Simulation summary

r2SCAN gives Rb3Sc(PO4)2 (space group P-3m1) a r2SCAN gap without SOC of 4.82 eV.
PET-MAD-S 1.6 (machine-learned potential) predicts that BeCdSeTe (space group Pmm2) (+1% biaxial strain in the (100) plane) has a frequency of the lowest Γ-point optical mode (negative values denote imaginary frequencies) of 66.14 cm⁻¹.
r2SCAN with HSE06 band edges gives N at the O position in CaZr(SO4)3 (space group R3c) (Wyckoff position 18b at (0.19, 0.45, 0.32), most favourable chemical potential limit for the defect) a ΔEf(q = +1) with the Fermi energy at the VBM of 2.46 eV, a ΔEf(q = 0) with the Fermi energy at the VBM of 3.73 eV and a ΔEf(q = -1) with the Fermi energy at the VBM of 6.17 eV.
r2SCAN gives Pb2CaAsBr2Cl (space group P4/mmm) (on the lattice of Pb2CaSbBr2Cl) an electronic density of states near the Fermi level (within about 0.2 eV) of 0.056 states/eV per atom.
HSE06 gives NaBC6H3F5 (space group P2_1) a calculated minimum direct band gap of 5.04 eV and a calculated band gap in the presence of spin-orbit coupling of 4.99 eV.
r2SCAN+rVV10 gives CrSiS3 (space group R-3) a Cr 3d orbital occupancy per atom of 4.7, a DOS-weighted average of E − E_VBM over occupied Cr 3d states of -2.06 eV, a Si 3p orbital occupancy per atom of 2.4, a S 3p orbital occupancy per atom of 4.6 and a DOS-weighted average of E − E_VBM over occupied S 3p states of -2.88 eV.
r2SCAN shifted to the HSE06 gap gives Sr3N2 (space group R-3c) a static index of refraction (electronic only) of 2.52, a clamped-ion dielectric permittivity ε(∞) of 6.33, a refractive index at 589 nm of 2.84, a long-wavelength Δn of 0.283, an optical birefringence at 589 nm of 0.307 and an optical absorption edge at 1 μm⁻¹ (direct transitions only) of 1.22 eV.
r2SCAN+rVV10 with HSE06 band edges gives a F antisite on the S site in RhSF (space group P3m1) a luminescence band width at 300 K for capture of an electron by the defect with charge +1 of 0.29 eV.